Simulation summary

- Ta16C8SbAs7 (space group P-6m2): PBEsol unit-cell volume (Z = 1) 452.2 Å³
- Au₅Pt (space group P2/m, monoclinic): MACE-MPA-0 (machine-learned potential) unit-cell volume 105.6 Å³, number of formula units Z 1, volume per atom 17.59 Å³
- Ga2BAsSb2 (space group Imm2): r2SCAN unit-cell volume (Z = 2) 276.9 Å³, volume per atom 23.07 Å³
- KBa2O6At (space group R-3): PBEsol unit-cell volume (hexagonal axes, 30 atoms) 514.4 Å³, volume per atom 17.15 Å³
- V5Ni (space group Cmmm): MEAM (force field) unit-cell volume 158.3 Å³, number of atoms in the cell 12
- SbSe₄Te (space group C2/c, monoclinic): r2SCAN+D3(BJ) unit-cell volume (Z = 8) 1289 Å³
- NiZnAs2Te2 (space group Pmn21): LDA unit-cell volume 288.5 Å³, number of formula units Z 2, volume per atom 24.04 Å³
- α-cobaltous iodide (space group P-3m1, trigonal): r2SCAN+D3 (remark: D3 may have made this false) unit-cell volume 92.34 Å³, number of atoms in the cell 3
- Pt2P (space group P4/mmm): LDA unit-cell volume (Z = 1) 46.26 Å³
- MgV2TeO7 (space group P-1): r2SCAN unit-cell volume (22 atoms) 279.8 Å³, volume per atom 12.72 Å³
- Ti2Tl (space group I4/mmm): HSE06 unit-cell volume (6 atoms) 110.8 Å³
- F₁₁La₇O₅ (space group C2, monoclinic): SevenNet-l3i5 (machine-learned potential) unit-cell volume (Z = 2) 722.7 Å³
- CoCu₂ (space group Fm-3m, cubic): WC unit-cell volume 159.1 Å³, number of atoms in the cell 12, volume per atom 13.26 Å³
- Bi₂PbS₄ (space group R-3m, rhombohedral): r2SCAN+rVV10+SOC unit-cell volume (hexagonal axes) 546.6 Å³, number of formula units Z 3, volume per atom 26.03 Å³
- C₈PbTe₇Zr₁₆ (space group P-6m2, hexagonal): r2SCAN unit-cell volume 584.6 Å³, number of atoms in the cell 32, volume per atom 18.27 Å³
- rock-salt LaTe (space group Fm-3m): rev-vdW-DF2 unit-cell volume (8 atoms) 267.7 Å³
- ordered MnSi₀.₅Ge₀.₅ (space group P2₁, monoclinic): HISS (remark: doubtful) unit-cell volume (8 atoms) 133.3 Å³
- Hf₄La₂O₁₁ (space group Cm, monoclinic): r2SCAN unit-cell volume (34 atoms) 433.8 Å³
- CsAsF6 (space group R-3): LDA unit-cell volume (hexagonal axes) 361.6 Å³, number of formula units Z 3, volume per atom 15.07 Å³
- AgCrS₄Ti (space group P2/m, monoclinic): r2SCAN unit-cell volume (7 atoms) 133.5 Å³
- Co₂Ga₃Sr (space group Cmcm, orthorhombic): r2SCAN unit-cell volume 412.1 Å³, number of atoms in the cell 24, volume per atom 17.17 Å³
- MoNbS₄ (space group Pmma, orthorhombic): rev-vdW-DF2 unit-cell volume 225.7 Å³, number of formula units Z 2, volume per atom 18.81 Å³
- HSScSe (space group Cmc2₁, orthorhombic): rev-vdW-DF2 unit-cell volume (16 atoms) 343.1 Å³
- Al₆NiSi₄Tm₂ (space group R-3m, rhombohedral): PBE unit-cell volume (hexagonal axes, Z = 3) 728.5 Å³
- AsGa₅N₂PSb (space group Cm, monoclinic): PBE unit-cell volume (Z = 2) 371.9 Å³, volume per atom 18.59 Å³
- TiNbSbO6 (space group P-1): HSE06 unit-cell volume 220.9 Å³, number of atoms in the cell 18
- SeTeZn₂ (space group R3m, rhombohedral): PBE unit-cell volume (hexagonal axes) 318.4 Å³, number of formula units Z 3, volume per atom 26.54 Å³
- Fe₃Mn (space group Fm-3m, cubic): MEAM (force field) unit-cell volume (16 atoms) 188.7 Å³
- hexagonal InNi₂ (space group P6₃/mmc, hexagonal): MACE-MPA-0 (machine-learned potential) unit-cell volume 84.75 Å³, number of formula units Z 2, volume per atom 14.12 Å³
- Ag₂Cl₄Mn (space group P-3m1, trigonal): r2SCAN+U+rVV10 unit-cell volume 331.7 Å³, number of formula units Z 2
- PbTiO₃ (lead(II) titanate) (space group P4mm, tetragonal): LDA unit-cell volume 60.23 Å³, number of formula units Z 1, volume per atom 12.05 Å³
- GaPt₄Sn (space group P4/mmm, tetragonal): WC unit-cell volume 107.0 Å³, number of formula units Z 1, volume per atom 17.83 Å³